According to PBE, CaLaRu2O6 (Fm-3m) has a volume of the unit cell of 492.9 Å³ and a number of formula units Z of 4.
According to GAM, cubic Cs₂AgTlCl₆ has a volume of the unit cell (40 atoms) of 1285 Å³.
At the LDA level, intermetallic MnFePdPt (Pmm2, #25) (remark: not the ground state) shows a volume of the unit cell (4 atoms) of 52.77 Å³.
At the HSE06 level, Y₂ThGeSi₄ (Amm2, #38) shows a volume of the unit cell of 331.5 Å³ and a number of formula units Z of 2.